{"compound": "Sc2CuGa", "space_group": "Fm-3m", "method": "r2SCAN", "reflectivity for light of wavelength 450 nm [%]": 40, "reflectivity for light of wavelength 550 nm [%]": 47, "reflectivity for light of wavelength 633 nm [%]": 47, "reflectivity for light of wavelength 650 nm [%]": 49}